At the r²SCAN level, the Mg3B2N4 (111) surface (Ccce) shows a surface energy of 0.8 J/m².
At the r²SCAN level, the Sr3AsN (121) surface (Pnma) shows a surface energy of 0.7 J/m².
At the r²SCAN level, the (0001) surface of SrZn2As2 (P-3m1) (ending in Zn over As) shows a surface energy of 0.5 J/m².
According to r²SCAN, the (01-11) surface of Fe7Co2 (P-3m1) has a surface energy of 2.8 J/m².
At the r²SCAN level, the (30-31) surface of Mn3Pt (P63/mmc) shows a surface energy of 1.8 J/m².
At the LDA level, the Pb2CdSeTe2 (110) surface (C2/m) (slab thickness = 12.5 Å) (remark: doubtful: it includes the strain energy of another functional's geometry) shows a surface energy of 0.3 J/m².
At the r²SCAN level, the BiInTe (01-15) surface (P-3m1) shows a surface energy of 0.3 J/m².
According to r2SCAN+rVV10, the Co2Rh (10-10) surface (P-3m1) has a surface energy of 2.6 J/m².
At the r²SCAN level, the HfTa2CoB3 (130) surface (Cmcm) shows a surface energy of 3.0 J/m².
At the r2SCAN+rVV10 level, the KCeGeSe4 (10-1) surface (P2_1) (outermost layer Ce, subsurface Se) shows a surface energy of 0.4 J/m².
At the r2SCAN+rVV10 level, the Tl8TiO6 (11-20) surface (R-3) (remark: perhaps lowered by a distortion) shows a surface energy of 0.3 J/m².
At the r2SCAN+rVV10 level, the C16H14FeN6S4 (10-1) surface (P-1) (outermost layer S, subsurface S (out of CS), C (out of CS), H, C and H3N) shows a surface energy of 0.2 J/m².
At the r2SCAN+rVV10 level, the BiOS (112) surface (I4/mmm) (outermost layer Bi, subsurface S) shows a surface energy of 0.7 J/m².
At the r²SCAN level, the SrLa2O4 (301) surface (I-42d) (remark: perhaps lowered by a distortion) shows a surface energy of 1.0 J/m².
According to r²SCAN, the Ba2Cu2O3 (100) surface (C2/m) (slab thickness = 12.9 Å) has a surface energy of 0.6 J/m².
At the r²SCAN level, the chalcopyrite-type zinc tin diphosphide (112) surface (remark: may be polar) shows a surface energy of 1.0 J/m².